Simulation summary

InPd7Se2 (space group I4/mmm, No. 139); r2SCAN; g(EF): 0.57 per eV per atom
Sc2ZnS (space group Cmcm); r2SCAN; g(EF): 0.58 per eV per atom
Pt2La5 (space group C2/c, No. 15); r2SCAN; g(EF): 1.09 per eV per atom
Sr2Cu3Si (space group Pmm2); r2SCAN; g(EF): 0.59 per eV per atom
Ba2GaGeAs (space group P21/m); r²SCAN+rVV10; g(EF): 0.025 per eV per atom
Li2Ac3Tl4 (space group C2/m); r2SCAN; g(EF): 0.45 per eV per atom
Y4Sr3S8 (space group C2/m, No. 12); r²SCAN+rVV10; g(EF): 0.24 per eV per atom
Al3Be2NiHf3 (space group P-62m, No. 189); r2SCAN; g(EF): 0.30 per eV per atom